DFT results

TiVInC (P-3m1) was studied in r2SCAN, where its enthalpy of formation equals -0.61 eV per atom.
ordered In0.5Ga0.5P (R3m) (R3m-type order, 38% pairs of dissimilar atoms) was studied in r2SCAN, where its enthalpy of formation equals -0.40 eV per atom.
LiMgPtP (F-43m) was studied in TM, where its enthalpy of formation equals -0.51 eV per atom.
Within r2SCAN+rVV10, ZnGa2As2 (Pm) is found to have an enthalpy of formation of -0.33 eV per atom.